DFT results

| Formula | Symmetry | System | Functional | Remark | Net magnetic moment [μB per atom] |
|---|---|---|---|---|---|
| cubic O6ScTi3 | I213, cubic | - | r2SCAN+U+rVV10 | - | 0.30 |
| orthorhombic lanthanum titanium oxynitride | Ima2, orthorhombic | - | HSE06 hybrid DFT | - | 0.00 |
| tetragonal Co8MoNb3 | P-4m2, tetragonal | at 3 GPa | r2SCAN meta-GGA | - | 1.17 |
| tetragonal OsReSbTi | P4/nmm, tetragonal | - | r2SCAN+rVV10 | - | 0.00 |
| orthorhombic HgNaO4P | Cmcm, orthorhombic | - | r2SCAN meta-GGA | - | 0.00 |
| RhPt2 | Pnma | - | r2SCAN meta-GGA | the magnetic order is undecided | 0.52 |
| rhombohedral K7TbTe2 | R-3m, rhombohedral | - | r2SCAN+rVV10 | 4f moments left out | 0.00 |
| NaCl-type magnesium telluride | - | - | r2SCAN+rVV10 | - | 0.00 |
| trigonal Ir2Se4Zn | P-3m1, trigonal | - | r2SCAN meta-GGA | - | 0.00 |
| orthorhombic LaNiSn | Pnma, orthorhombic | - | DFT (PBEsol) | - | 0.00 |
| CdGa2I2Br6 | P-3 | - | rev-vdW-DF2 | - | 0.00 |
| Li2HfCu | P4/nmm | - | r2SCAN meta-GGA | - | 0.00 |
| trigonal CdP2S6Sn | P-31c, trigonal | - | r2SCAN meta-GGA | - | 0.00 |
| L12 MgAg3 | Pm-3m | - | r2SCAN meta-GGA | - | 0.00 |
| BaW2O7 | P-6m2 | - | HSE06 hybrid DFT | - | 0.00 |
| WMoO6 | Pc | - | r2SCAN+rVV10 | - | 0.00 |
| orthorhombic Li2S3Si | Cmc21, orthorhombic | - | r2SCAN+rVV10 | - | 0.00 |
| Ca6MgCu2 | Immm | - | r2SCAN meta-GGA | - | 0.00 |
| tetragonal BaF4Po | I4/mcm, tetragonal | - | r2SCAN meta-GGA | - | 0.00 |
| orthorhombic GaNiV2 | Ama2, orthorhombic | - | r2SCAN meta-GGA | - | 0.00 |
| Tl3Bi2Mn2F13 | P1 | - | r2SCAN meta-GGA | the magnetic order is undecided | 0.00 |
| tetragonal BaK2SnTe4 | I-42m, tetragonal | - | r2SCAN+rVV10 | - | 0.00 |
| orthorhombic CoMn2Rb2S4 | C222, orthorhombic | - | r2SCAN meta-GGA | - | 0.00 |
| cubic KO3Tc | Pm-3m, cubic | - | r2SCAN meta-GGA | - | 0.00 |
| LiMnP | P42/mmc | - | HSE06+D3 | - | 0.00 |
| orthorhombic Cl3HSi | Pnma, orthorhombic | - | r2SCAN+rVV10 | - | 0.00 |
| tetragonal AsScZr | I4/mmm, tetragonal | - | r2SCAN meta-GGA | - | 0.00 |
| trigonal Lu2O2Te | P-3m1, trigonal | - | r2SCAN meta-GGA | - | 0.00 |
| hexagonal MnZn3 | P-6m2, hexagonal | - | DFT-LDA | not the ground state | 0.31 |
| orthorhombic CsInK2P2 | Ibam, orthorhombic | - | r2SCAN+rVV10 | - | 0.00 |
| Co4NiGe | P-6m2 | at 7.5 GPa | DFT-LDA | - | 0.80 |
| orthorhombic NdSr2Zn6 | Imma, orthorhombic | - | r2SCAN meta-GGA | 4f moments left out | 0.00 |